Sn₃Sb₂As (Immm) / PBE / unit-cell volume: 335.2 Å³ / number of formula units Z: 2
IrRu₄Ti₃ (R3̄m) / PET-MAD-S 1.6 (machine-learned potential) / unit cell volume (hexagonal axes, 24 atoms): 344.1 Å³
Mn₃NiMg₂O₈ (C2/m) / r2SCAN / cell volume: 292.9 Å³ / number of atoms in the cell: 28
InW₃ (P4/mmm) / PBEsol / cell volume V (Z = 1): 67.35 Å³ / volume per atom: 16.84 Å³
WTa₇ (Cmmm) / PBEsol / conventional cell volume: 279.0 Å³ / number of formula units Z: 2 / volume per atom: 17.44 Å³
GaInCu₂Se₄ (I4̄2m) / PET-OMat-S (machine-learned potential) / unit cell volume: 382.6 Å³ / number of formula units Z: 2
SnGa₄Ba₄Se₁₂ (P4̄2₁c) / r2SCANh / unit cell volume (42 atoms): 1237 Å³ / volume per atom: 29.46 Å³
Lu3B5O12 (Pmna) / r2SCAN / cell volume: 726.4 Å³ / number of atoms in the cell: 80 / volume per atom: 9.080 Å³
NiSc₂As (Cmcm) / r2SCAN / volume of the conventional unit cell (Z = 4): 304.0 Å³
Ti₂WVSi₄ (Pmm2) / r2SCAN / conventional cell volume (8 atoms): 114.3 Å³
Co₃Si (Fm3̄m) / HSE06 / unit cell volume (16 atoms): 174.7 Å³ / volume per atom: 10.92 Å³
MnO(OH) (Cm) / r2SCAN+rVV10 / cell volume (8 atoms): 72.88 Å³
Pt2NiPdS8 (P-1) / r2SCAN+rVV10 / unit cell volume: 213.0 Å³ / number of formula units Z: 1
Ti2IrPtNi2Zn2 (P-4m2) / PET-OMat-S (machine-learned potential) / cell volume V: 111.1 Å³ / number of formula units Z: 1
TiFeNiAl (F-43m) / PBEsol / conventional cell volume: 193.4 Å³ / number of formula units Z: 4
In₂CuAsTe₂ (I4̄m2) / r2SCAN / unit cell volume (12 atoms): 356.7 Å³